Within r²SCAN, V2H on ZnO(000-1) is found to have an interface energy of -1.95 J/m².
Within r²SCAN, the tungsten diboride–4H-SiC(0001) interface is found to have an interface energy of 1.28 J/m².
the Pd$_3$Pb–gallium nitride (000$\bar{1}$) interface was studied in r²SCAN, where its interface energy equals 0.53 J/m².
Within r²SCAN, the tantalum disilicide–silicon(110) interface, with segregated Ga is found to have an interface energy of 1.54 J/m².
La2Ni3 on SiGe(110) was studied in r²SCAN, where its interface energy equals -1.14 J/m².